With HSE06 with spin–orbit coupling, we obtain for CB electrons in Ba3Hf2TiO9 [P-3m1, trigonal] a thermopower at 900 K for a doping level of 1e+18 cm⁻³ of -751 μV K⁻¹, a thermopower at 900 K for a doping level of 1e+19 cm⁻³ of -553 μV K⁻¹, a thermopower at 900 K for a doping level of 1e+20 cm⁻³ of -356 μV K⁻¹ and a thermopower at 900 K for a doping level of 1e+21 cm⁻³ of -170 μV K⁻¹.